Calculated properties

compound & space group & functional & result \\
\hline
La11Fe4Ge6 & C2/m & DFT-r2SCAN & Fe–Fe nearest-neighbor distance 2.41 Å; shortest Fe–Ge bond length 2.62 Å; shortest La–Fe bond length 2.98 Å; shortest La–Ge bond length 3.13 Å \\
YMg2Sn3 & Cmmm & DFT-r2SCAN & shortest Mg–Sn bond length 3.13 Å; shortest Y–Sn bond length 3.19 Å \\
TiMo5Ge2 & P-4m2 & DFT-r2SCAN & shortest Ti–Mo bond length 2.44 Å; Mo–Mo nearest-neighbor distance 2.47 Å; shortest Mo–Ge bond length 2.73 Å \\
Cu2Sb3 & R-3c & DFT-r2SCAN & Cu–Cu nearest-neighbor distance 2.57 Å; shortest Cu–Sb bond length 2.62 Å \\
HfNiPb & F-43m & DFT-r2SCAN & shortest Hf–Ni bond length 2.67 Å; shortest Ni–Pb bond length 2.67 Å \\
Y3InO & Pm-3m & DFT-r2SCAN & shortest Y–O bond length 2.39 Å; shortest Y–In bond length 3.37 Å \\
RaPb3Br8 & Pm-3m & r2SCAN+rVV10 & shortest Pb–Br bond length 3.19 Å; shortest Ra–Br bond length 3.33 Å \\
La8RuRh2Ir & P2/m & DFT-r2SCAN & shortest La–Ru bond length 2.83 Å; shortest La–Rh bond length 2.86 Å; shortest La–Ir bond length 2.87 Å \\
Ca3MgMnO6 & R-3c & r2SCAN+U & shortest Mn–O bond length 1.91 Å; shortest Mg–O bond length 2.12 Å; shortest Ca–O bond length 2.34 Å \\
Cu2Cr3HfSe8 & R-3m & DFT-r2SCAN & shortest Cu–Se bond length 2.37 Å; shortest Cr–Se bond length 2.55 Å; shortest Hf–Se bond length 2.65 Å \\
Ca2La3Sb3 & P63/mcm & r2SCAN+rVV10 & shortest La–Sb bond length 3.21 Å; shortest Ca–Sb bond length 3.33 Å \\
Mn5Pt6Al & Cmmm & DFT-r2SCAN & shortest Pt–Al bond length 2.66 Å; shortest Mn–Pt bond length 2.68 Å \\